[r²SCAN] Pb2SnSTe2 in P-3m1, (11-20) surface, 8.8 Å film: surface electron affinity = 3.58 eV
[r2SCAN+rVV10] Rb2WS4 (rubidium tetrathiotungstate) in Pnma, (100) slab, S termination above Rb, from the bulk band edges: surface electron affinity = 3.12 eV
[HSE] (100)-oriented LaEr3S6 surface in P21/m, S termination above Er and S, from the bulk band edges (remark: 4f levels left out): surface electron affinity = 3.89 eV
[r2SCAN+U] FeTi2O5 (ferrous dititanate) in Cmcm, (100) slab, half a layer of FeTi2O5 termination above FeTi2O5, from the bulk band edges: surface electron affinity = 3.68 eV
[vdW-DF2] (11-20)-oriented Pb3Se2Te surface in P-3m1, 8.8 Å film: surface electron affinity = 4.08 eV
[r²SCAN] (001)-oriented AgZn2AlSe4 surface in I-42m, half a layer of Zn termination above 2 Se, from the bulk band edges: surface electron affinity = 4.01 eV
[HISS] Ga2Al2BAs5 in R3m, (11-20) surface, 7.8 Å film: surface electron affinity = 3.96 eV
[r2SCAN+U] (010)-oriented thortveitite-type manganese(II) pyrovanadate surface, Mn termination above 2 O, from the bulk band edges: surface electron affinity = 4.43 eV [experiment: Mn2V2O7 (phase not stated): surface electron affinity = 3.9 eV (intrinsically n-doped film, UPS and optical gap)]
[r2SCAN+U+rVV10] RbNiBr3 in P63/mmc, (21-30) surface, ending in half a plane of Br over Br (out of RbBr), Rb (out of RbBr), half a plane of Br, 2 Ni, 2 Br, RbBr, RbBr, 2 Br and 2 Ni, from the bulk band edges: surface electron affinity = 3.95 eV
[vdW-DF2] (110)-oriented BNbO4 surface in F-43m, 8.1 Å film: surface electron affinity = 6.01 eV
[HSE] Gd2Ti2O7 (gadolinium titanate) in Cmc21, (010) slab, O termination above Gd, from the bulk band edges: surface electron affinity = 2.83 eV
[HISS+SOC] BaMoO4 (barium molybdate(VI)) in P21/m, (001) slab, 7.5 Å film: surface electron affinity = 0.91 eV
[r²SCAN] (010)-oriented Ca3Ga2As4 surface in Pnnm, Ca termination above As, from the bulk band edges: surface electron affinity = 2.33 eV
[SCAN+rVV10] PbAt2, free-standing 2D crystal, two layers, parallel, At over Pb: electron affinity = 3.93 eV
[HSE] (100)-oriented stannite Cu2HgGeS4 surface, 5.5 Å film: surface electron affinity = 4.60 eV
[HSE] gamma-In2Se3 in P61, (11-20) surface, ending in Se over Se and In6Se6, from the bulk band edges: surface electron affinity = 4.45 eV [experiment: In2Se3 (α): surface electron affinity = 3.6 eV (nanostructure, 57 nm thick nanosheet)]
[HSE] (0001)-oriented CaAl2Si2-type BaMg2As2 surface, half a layer of Ba termination above As, from the bulk band edges (remark: The ionisation energy lies outside the usual range, so it may be wrong): surface electron affinity = 0.04 eV
[r²SCAN] CsUO2(SeO3)Cl in P21/c, (011) surface, ending in Cl over O, from the bulk band edges: surface electron affinity = 4.88 eV
[HSE] (001)-oriented Cu2Ga2Se3S surface in C2, Se termination above Ga, from the bulk band edges: surface electron affinity = 4.17 eV
[HSE] (210)-oriented In3AlAs4 surface in P-43m, As termination above InAl, from the bulk band edges: surface electron affinity = 4.10 eV
[r2SCAN+rVV10] (01-120)-oriented CdIn4As4Se surface in R3m, CdIn4As4Se termination above CdIn4As4Se, from the bulk band edges: surface electron affinity = 4.92 eV
[HSE] (0001)-oriented rhombohedral tetraboron carbide surface, 3 B termination above C, from the bulk band edges: surface electron affinity = 3.36 eV
[HSE] (11-2)-oriented Cu2CdGeSeS3 surface in Cm, Cu termination above S, from the bulk band edges: surface electron affinity = 4.39 eV
[r²SCAN] (101)-oriented HgBeSe2 surface in I-42d, half a layer of Se termination above Hg, from the bulk band edges: surface electron affinity = 4.85 eV